1. VNiPd [Pmmn]: DFT-r2SCAN unit cell volume (Z = 2) 76.68 Å³
2. HfGeO4 [I41/a]: DFT-r2SCAN unit cell volume 247.7 Å³, number of formula units Z 4
3. C<sub>38</sub>H<sub>22</sub> [P2<sub>1</sub>/c]: HSE06+D3 unit cell volume (120 atoms) 1264 Å³
4. WAl<sub>8</sub> [I4/mmm]: DFT-HSE06 unit cell volume 284.7 Å³, number of formula units Z 2, volume per atom 15.82 Å³
5. GaAl<sub>4</sub>As<sub>5</sub> [Cmc2<sub>1</sub>]: DFT-HSE06 unit cell volume 918.4 Å³, number of formula units Z 4
6. Na<sub>2</sub>Li<sub>2</sub>OS [R-3m]: DFT-PBEsol unit cell volume (hexagonal axes) 287.6 Å³, number of atoms in the cell 18
7. TcMnAl2 [Fm-3m]: DFT-r2SCAN unit cell volume (16 atoms) 221.0 Å³, volume per atom 13.81 Å³
8. Be<sub>2</sub>Cd<sub>3</sub>SSe<sub>4</sub> [Imm2]: PET-MAD-S 1.6 (machine-learned potential) unit cell volume 458.2 Å³, number of formula units Z 2
9. SrCa<sub>4</sub>Pt<sub>2</sub> [P2<sub>1</sub>/m]: DFT-r2SCAN unit cell volume (Z = 2) 422.9 Å³
10. C<sub>6</sub>Br<sub>4</sub>O<sub>6</sub>Ru<sub>2</sub> [C2/m]: CHGNet 0.3.0+D3(BJ) (machine-learned potential) unit cell volume 693.9 Å³, number of atoms in the cell 36
11. Sn3SiS8 [Immm]: DFT-PBE unit cell volume (24 atoms) 548.2 Å³, volume per atom 22.84 Å³
12. Hg2SnS4 [I-4]: DFT-r2SCAN unit cell volume (Z = 2) 361.6 Å³